Compound	Space group	Functional	Real dielectric function ε1(633 nm)	Im(ε) at 633 nm
hexagonal Zr5CBi3	P63/mcm	r²SCAN	3.3	23